* rhombohedral SrCu2Ga [R-3m]: r2SCAN 300 K resistivity of 8-nm-wide square nanowires calculated with the r²SCAN functional 16.6 micro-ohm cm
* tetragonal KCo2As2 [I4/mmm]: r2SCAN 300 K resistivity of 8-nm-wide square nanowires calculated with the r²SCAN functional 30.8 micro-ohm cm
* tetragonal YPt2Be2C [I4/mmm]: r2SCAN 300 K resistivity of 8-nm-wide square nanowires calculated with the r²SCAN functional 18.4 micro-ohm cm
* CaZnSi [P63/mmc]: r2SCAN 300 K resistivity of 8-nm-wide square nanowires calculated with the r²SCAN functional 179.1 micro-ohm cm
* 1T-rhodium ditelluride: r2SCAN 300 K resistivity of 8-nm-wide square nanowires calculated with the r²SCAN functional 46.1 micro-ohm cm
* hexagonal CsK2 [P63/mmc]: r2SCAN 300 K resistivity of 8-nm-wide square nanowires calculated with the r²SCAN functional 31.8 micro-ohm cm
* tetragonal BaPdSn3 [I4mm]: r2SCAN 300 K resistivity of 8-nm-wide square nanowires calculated with the r²SCAN functional 37.2 micro-ohm cm
* CeRhGeN [P4/nmm]: r2SCAN 300 K resistivity of 8-nm-wide square nanowires calculated with the r²SCAN functional 40.8 micro-ohm cm
* hexagonal Hf2BeSiTe [P-6m2]: r2SCAN 300 K resistivity of 8-nm-wide square nanowires calculated with the r²SCAN functional 51.2 micro-ohm cm
* hexagonal Mg3Ti2B10 [P6/mmm]: r2SCAN 300 K resistivity of 8-nm-wide square nanowires calculated with the r²SCAN functional 16.9 micro-ohm cm
* MoSi2-type Hf2Cu [I4/mmm]: r2SCAN 300 K resistivity of 8-nm-wide square nanowires calculated with the r²SCAN functional 47.2 micro-ohm cm
* YThGa4 [P6/mmm]: r2SCAN 300 K resistivity of 8-nm-wide square nanowires calculated with the r²SCAN functional 54.0 micro-ohm cm
* tetragonal LuYMg2Hg4 [P4/mmm]: r2SCAN 300 K resistivity of 8-nm-wide square nanowires calculated with the r²SCAN functional 24.7 micro-ohm cm
* tetragonal Y2SnTe [P4/mmm]: r2SCAN 300 K resistivity of 8-nm-wide square nanowires calculated with the r²SCAN functional 54.3 micro-ohm cm
* trigonal K2PdC6Sb2 [P-3m1]: r2SCAN 300 K resistivity of 8-nm-wide square nanowires calculated with the r²SCAN functional 27.8 micro-ohm cm
* LiSn2As2 [R-3m]: r2SCAN 300 K resistivity of 8-nm-wide square nanowires calculated with the r²SCAN functional 109.8 micro-ohm cm